First-principles data

a-Sb<sub>0.39</sub>Te<sub>0.61</sub> by r²SCAN+rVV10 (remark: a learned potential made the glass) => density (d) 5.852 g/cc, Young's modulus 21.180 GPa, average coordination number 2.640, mean bond length 2.892 Å, ΔE<sub>form</sub> 0.007 eV per atom
C<sub>8</sub>H<sub>9</sub>N<sub>3</sub>O in P-1 by r²SCAN+rVV10 shifted to the HSE06 gap => computed E<sub>onset</sub> − E<sub>g</sub> 0.06 eV, direct-transition absorption onset at α = 10 × 10⁴ cm⁻¹ 3.06 eV, direct absorption coefficient at 589 nm 0.00 per μm, ideal solar conversion efficiency of a 0.5 micron thick PV cell without phonon-assisted absorption 3.7 %
CsTlB<sub>2</sub>Cl<sub>8</sub> in R-3 by r²SCAN+rVV10 shifted to the HSE06 gap => ordinary-ray index of refraction at a wavelength of 589 nm 1.76, index of refraction for c-polarized light (589 nm) 1.75
Ba3Mn3N5 in P-1 by r2SCAN => bulk modulus divided by modulus of rigidity 2.13, longitudinal wave speed c<sub>L</sub> 4.62 km/s, transverse acoustic velocity 2.48 km/s, Debye-averaged speed of sound 2.77 km/s, Debye temperature 320 K, κ<sub>min</sub> 0.80 W m⁻¹ K⁻¹
Ca3Pd3Zn in Cmcm by r2SCAN => first-neighbor distance r(Pd–Zn) 2.56 Å, shortest Pd–Pd distance 2.72 Å, first-neighbor distance r(Ca–Pd) 2.98 Å
UNi<sub>2</sub>P<sub>2</sub> in I4/mmm by r2SCAN => phosphorus 3p band centre (filled states only, Fermi level at zero) -4.97 eV
ordered Sc<sub>3</sub>Zr<sub>0.5</sub>Ti<sub>0.5</sub> in Pmm2 by r2SCAN => ΔE<sub>f</sub> 0.0 eV per atom
La<sub>2</sub>PdAu in Amm2 by r2SCAN => mean La Bader volume 23.7 Å^3, mean Pd Bader volume 28.8 Å^3, mean Au Bader volume 30.8 Å^3
LaZn<sub>2</sub>Ge in P4/mmm by r2SCAN => La 5d PDOS per atom integrated over occupied states 2.9, lanthanum 5d band centre (filled states only, Fermi level at zero) -2.22 eV, La 4f PDOS per atom integrated over occupied states 0.1, lanthanum 4f band centre (filled states only, Fermi level at zero) -1.52 eV, Zn 3d PDOS per atom integrated over occupied states 10, zinc 3d band centre (filled states only, Fermi level at zero) -7.24 eV
La<sub>2</sub>N<sub>2</sub>S in C2/c by r2SCAN => lanthanum electric field gradient (V<sub>zz</sub>) -10.6 ×10²¹ V/m², asymmetry parameter of the electric field gradient at La 0.85, size of the La NMR quadrupolar coupling C<sub>Q</sub> 52.8 MHz, highest pure quadrupole resonance frequency of lanthanum 10.4 MHz, nitrogen electric field gradient (V<sub>zz</sub>) 5.11 ×10²¹ V/m², asymmetry parameter of the electric field gradient at N 0.24
interface of AlAs<sub>1−x</sub>P<sub>x</sub> (x = 0.8125) with Al<sub>x</sub>Ga<sub>1−x</sub>P (x = 0.625) (substrate: AlAs<sub>0.5625</sub>P<sub>0.4375</sub>(001)) by HSE06 + SOC => conduction band lineup (Al<sub>0.625</sub>Ga<sub>0.375</sub>P measured from AlAs<sub>0.1875</sub>P<sub>0.8125</sub>) 0.134 eV, valence band lineup (AlAs<sub>0.1875</sub>P<sub>0.8125</sub> measured from Al<sub>0.625</sub>Ga<sub>0.375</sub>P) -0.154 eV, computed energy gap of AlAs<sub>0.1875</sub>P<sub>0.8125</sub> 2.005 eV, computed energy gap of Al<sub>0.625</sub>Ga<sub>0.375</sub>P 1.985 eV
Mg2Cu3In in P63/mmc by r2SCAN => Cu 3d partial density of states at the Fermi level per eV per Cu atom 0.081, In 5s partial density of states at the Fermi level per eV per In atom 0.064, In 5p partial density of states at the Fermi level per eV per In atom 0.57